{"compound": "Ir₄EuSrGe₄", "space_group": "Cmmm, no. 65", "method": "MACE-MPA-0 (machine-learned potential)", "unit cell volume [Å³]": 386.2, "number of atoms in the cell": 20}
{"compound": "Ga₂GeTe₄", "space_group": "Cm, no. 8", "method": "r2SCAN+rVV10", "unit cell volume (14 atoms) [Å³]": 429.9}
{"compound": "Gd(C2H3O2)2(HCO2)·2H2O", "space_group": "P21/m", "method": "r2SCAN+rVV10", "cell volume V (50 atoms) [Å³]": 467.0, "volume per atom [Å³]": 9.340}
{"compound": "Ga2Al2N3P", "space_group": "Cm", "method": "DFT (PBEsol)", "volume of the conventional unit cell [Å³]": 207.5, "number of atoms in the cell": 16}
{"compound": "CuPt-ordered Ga₂PAs", "method": "MACE-MPA-0+D3(BJ) (machine-learned potential)", "volume of the conventional unit cell (hexagonal axes, 12 atoms) [Å³]": 258.1}
{"compound": "CdZnAl2In2O8", "space_group": "Cm", "method": "DFT (LDA)", "cell volume V [Å³]": 319.9, "number of formula units Z": 2, "volume per atom [Å³]": 11.43}
{"compound": "CdHgBeSe₃", "space_group": "Imm2, no. 44", "method": "hybrid DFT (HSE06)", "unit-cell volume (12 atoms) [Å³]": 295.7}
{"compound": "delta′-NbN", "method": "SevenNet-l3i5 (machine-learned potential)", "unit cell volume [Å³]": 43.82, "number of formula units Z": 2, "volume per atom [Å³]": 10.96}